First-principles data

We ran r2SCAN on Zn4FeSe5 (Cm) and found that its field gradient Vzz (Fe) is 17.0 ×10²¹ V/m² and its field gradient's asymmetry (Fe) is 0.11.
When hexagonal Nb₄C₃N (P6₃/mmc, No. 194) is calculated with r2SCAN, the net magnetic moment is 0.00 μB/atom.